Simulation summary

InPd₃Sr₂As₄ in P-4m2 was studied in r²SCAN, where its field gradient Vzz (Sr) equals 1.71 ×10²¹ V/m², its field gradient's asymmetry (Sr) equals 0.77, its quadrupole coupling size (Sr) equals 12.6 MHz, its highest NQR line (Sr) equals 2.00 MHz, its field gradient Vzz (In) equals -2.47 ×10²¹ V/m² and its field gradient's asymmetry (In) equals 0.00.
Within r²SCAN, CuYAs₂ in I4/mmm is found to have a field gradient Vzz (Y) of 2.03 ×10²¹ V/m², a field gradient's asymmetry (Y) of 0.00, a field gradient Vzz (Cu) of 0.83 ×10²¹ V/m², a field gradient's asymmetry (Cu) of 0.00, a quadrupole coupling size (Cu) of 4.42 MHz and a highest NQR line (Cu) of 2.21 MHz.